[r²SCAN] SrPt2B2 (space group I4/mmm, no. 139): magnetic moment = 0.00 μB per formula unit